[r²SCAN+rVV10] TlAcI (P-3m1): nearest neighbours (Tl–Tl) = 2.98 Å, nearest neighbours (Tl–Ac) = 3.28 Å, nearest neighbours (Ac–I) = 3.43 Å
[DFT (r2SCAN)] Y2Rh4AlGe3 (P-4m2): nearest neighbours (Rh–Ge) = 2.41 Å, nearest neighbours (Rh–Al) = 2.48 Å, nearest neighbours (Y–Rh) = 3.15 Å
[DFT (r2SCAN)] barium magnesium pyrophosphate (BaMgP2O7) (P2_1/c): nearest neighbours (P–O) = 1.50 Å, nearest neighbours (Mg–O) = 1.99 Å, nearest neighbours (Ba–O) = 2.71 Å
[DFT (r2SCAN)] Ti12AgIn3 (P4/mmm): nearest neighbours (Ti–Ag) = 2.88 Å, nearest neighbours (Ti–Ti) = 2.88 Å, nearest neighbours (Ti–In) = 2.97 Å